{"formula": "cubic Laves phase Al2Yb", "xc": "BLYP", "V/N [Å^3/atom]": 21}
{"formula": "monoclinic CuP3Si2", "sg": "#9", "case": "temperature: 600 K", "xc": "r2SCAN", "third-order force as a percentage of the second-order force for classical thermal displacements": 22, "four-phonon share of heat-carrying phonon scattering in per cent": 9}
{"formula": "tetragonal BaGeRh", "sg": "#129", "xc": "r2SCAN+rVV10", "unscreened plasma energy of the conduction electrons [eV]": 2.47, "minimum Drude plasma frequency over polarization directions [eV]": 1.63, "position of the lowest plasmon resonance [eV]": 10.51, "plasmonic quality factor −ε_1/ε_2 at 633 nm": 0.09, "solar-weighted absorptance of an optically thick sample [%]": 53, "visible transmittance T_vis at a film thickness of 10 nm [%]": 45}
{"formula": "rhombohedral Au3GeSr2", "sg": "#166", "case": "biaxially strained by +1.5% in the (0001) plane", "xc": "HISS", "remark": "doubtful", "strain-induced change in total energy [meV atom⁻¹]": 2.648}
{"formula": "hexagonal RuSrZn", "sg": "#187", "xc": "HSE06", "wavenumber of the lowest-lying optical phonon at the Brillouin zone centre (negative if imaginary) [1/cm]": 119.6}
{"formula": "tetragonal NbW2", "sg": "#139", "xc": "r2SCAN", "C_abs/V of a small sphere in water (400–700 nm) [μm²/μm³]": 11, "C_abs/V of a small sphere in water (700–1350 nm) [μm²/μm³]": 4.1}
{"formula": "Hf-terminated SrHfO3 (010) with a V (110) overlayer", "xc": "r2SCAN+rVV10 with HSE06 band edges", "Φ_Bn [eV]": 1.58}
{"formula": "TiSi2 (021) [Cmcm]/monoclinic HfS3 (001)", "xc": "r2SCAN+rVV10 with HSE06 band edges", "remark": "this method failed a lab check: a barrier's change between two metals on one substrate", "Φ_Bn [eV]": 0.06, "Φ_Bp [eV]": 1.88}
{"formula": "monoclinic OsSbSe", "sg": "#14", "case": "Se vacancy (VSe)", "xc": "r2SCAN with HSE06 band edges", "remark": "further charges may be stable", "zero-phonon energy for hole capture at a centre of charge -2 [eV]": 0.97, "lattice relaxation energy for hole capture by the -2 charge state [eV]": 0.12, "average phonon energy for hole capture in charge state -2 [meV]": 20, "lower bound to the Huang-Rhys S factor for hole capture at a centre in charge state -2": 5.9, "classical nonradiative hole-trapping barrier (defect charge -2 before capture) [eV]": 1.58, "vertical emission energy for radiative hole capture by the -2 state [eV]": 0.85}
{"formula": "2H-CSi", "case": "Ti on the Si site (TiSi)", "xc": "r2SCAN with HSE06 band edges", "number of unpaired electrons in the 0 charge state": 0.00, "number of unpaired electrons in the -1 charge state": 1}
{"formula": "AgBiCl6Cs2 double perovskite", "sg": "#225", "xc": "HSEsol", "heat of formation [eV/atom]": -1.5}
{"formula": "cubic GaMn3", "sg": "#221", "xc": "r2SCAN, by a search for non-collinear orders", "net magnetisation with non-collinear spins allowed [μB per formula unit]": 5.22}
{"formula": "rhombohedral Sb2TiZr", "sg": "#166", "xc": "PBEsol", "V/N [Å^3/atom]": 23}
{"formula": "monoclinic C15H12Br2N2O3", "sg": "#9", "case": "F on the O site (FO), 4a (0.22, 0.09, 0.71)", "xc": "r2SCAN+rVV10 with HSE06 band edges", "zero-phonon energy for hole capture at a centre of charge 0 [eV]": 1.63, "lattice relaxation energy for hole capture by the 0 charge state [eV]": 0.30, "average phonon energy for hole capture in charge state 0 [meV]": 144, "vertical emission energy for radiative hole capture by the 0 state [eV]": 1.32, "emission linewidth at 300 K for hole capture by the 0 charge state [eV]": 0.50}
{"formula": "La3Pd4Ga2", "sg": "C2/m", "xc": "r2SCAN", "CIE L*": 74, "a*": 5, "b* (CIELAB color)": 4, "chroma C*": 6}
{"formula": "monoclinic Bi2Sb2Sc2Se9", "sg": "#8", "xc": "rev-vdW-DF2", "remark": "doubtful", "electron effective mass [mₑ]": 0.86}
{"formula": "orthorhombic AgCuS", "sg": "#63", "case": "P on the S site (PS), growth conditions giving the lowest defect formation energy", "xc": "r2SCAN with HSE06 band edges", "formation energy E_f of the defect with charge 0 for a Fermi level at the top of the valence band [eV]": 1.48, "formation energy E_f of the defect with charge -1 for a Fermi level at the top of the valence band [eV]": 1.53}
{"formula": "antiperovskite BiCa3N", "xc": "GW (G0W0@r2SCAN)", "theoretical energy gap [eV]": 1.4}
{"formula": "CaTiSb(PO4)3", "sg": "R3c", "xc": "r2SCAN", "shear modulus G [GPa]": 32.5, "modulus of elasticity [GPa]": 86.3, "Poisson ratio": 0.33, "D_calc [g/cm3]": 3.35, "bulk modulus B [GPa]": 83.8, "Ranganathan–Ostoja-Starzewski anisotropy index": 1.1}
{"formula": "tetragonal As2CuGe", "sg": "#122", "xc": "r2SCAN", "bulk resistivity times mean free path along the axis where the product is largest [×10⁻¹⁶ Ω m²]": 17.3}
{"formula": "tetragonal Ba4In2N", "sg": "#141", "xc": "r2SCAN", "on-site magnetic moment m_In [μ_B]": 0.10}
{"formula": "Y2Hf2O5S2", "sg": "I4/mmm", "xc": "r2SCAN", "remark": "without LO-TO splitting", "highest optical phonon frequency at Γ [1/cm]": 865}
{"formula": "non-crystalline 53HfO2-25TiO2-22SiO2 (mol%)", "xc": "r2SCAN+rVV10", "remark": "a learned potential made the glass", "electronic dielectric constant": 4.13, "ε_static": 17.4}
{"formula": "non-crystalline Si58H42 (ρ = 1.839 g/cm³)", "xc": "r2SCAN+rVV10", "remark": "a learned potential made the glass", "harmonic specific heat at 500 K [J/g·K]": 1.13, "harmonic specific heat at 600 K [J/g·K]": 1.19}
{"formula": "non-crystalline Si0.53Al0.47O0.901N0.576", "xc": "r2SCAN+rVV10", "remark": "a learned potential made the glass; this method failed its lab check; its conductivities tend to be low", "AF thermal conductivity at 600 K [W/m-K]": 1.59}
{"formula": "orthorhombic O5Pr2Ti", "sg": "#62", "case": "temperature: 600 K", "xc": "r2SCAN", "lattice thermal conductivity [W/m-K]": 2.6, "phonon thermal conductivity of the isotopically pure crystal [W/m-K]": 2.6, "lattice contribution to the thermal conductivity with 100 nm grains [W/m-K]": 2.1, "lattice thermal diffusivity [mm²/s]": 1.0, "isochoric heat capacity Cv [MJ/(m³ K)]": 2.55, "C_v-weighted anharmonic phonon linewidth as % of frequency": 6.0}
{"formula": "MnCoAl2", "sg": "P4/mmm", "xc": "r2SCAN+DMFT at 600 K with a fixed double counting, paramagnetic", "theoretical paramagnetic-phase band gap from dynamical mean-field theory [eV]": 0.0, "maximum root-mean-square z component of the instantaneous local moment in DMFT [μ_B]": 2.66, "long-time local moment from DMFT [μ_B]": 2.10}
{"formula": "Sc2ZrTe4", "sg": "C2/m", "xc": "r2SCAN+rVV10", "C_abs/V of a small sphere in water (400–700 nm) [μm²/μm³]": 12, "C_abs/V of a small sphere in water (700–1350 nm) [μm²/μm³]": 7.6}
{"formula": "tetragonal In2Pt9Ta", "sg": "#123", "case": "neutral Pt vacancy (VPt), 2e (0, 0.5, 0.5), Pt-rich environment", "xc": "r2SCAN", "defect formation energy without geometry optimisation [eV]": 1.34, "ΔM_net [μ_B]": 0.0}
{"formula": "Ru(0001) on HfO2(101) (tetragonal zirconia structure)", "xc": "r2SCAN+rVV10", "equilibrium interfacial distance d_0 [Å]": 1.59}
{"formula": "orthorhombic CuTeY4", "sg": "#62", "xc": "r2SCAN", "Fermi-level density of states g(E_F) in the presence of SOC [per eV per atom]": 0.71}
{"formula": "BaZnMnF6", "sg": "P312", "xc": "r2SCAN+U", "remark": "has imaginary modes", "softest phonon mode frequency (negative if unstable) [1/cm]": -28, "largest phonon frequency in the Brillouin zone [1/cm]": 446, "highest Γ-point LO phonon wavenumber [1/cm]": 446}